[DFT-r2SCAN] YNi2C2 in Pmc2_1, no. 26: magnetic moment = 0.00 μB per formula unit
[r²SCAN+rVV10] RbNaIn2F6 in Pc, no. 7: magnetic moment = 0.00 μB per formula unit
[DFT-r2SCAN] LaBiFe2O6 in R3, no. 146 (remark: other calculations of this phase find no net moment): magnetic moment = 10.0 μB per formula unit
[DFT-r2SCAN] ZrGe2N4 in P2_1/m, no. 11: magnetic moment = 0.00 μB per formula unit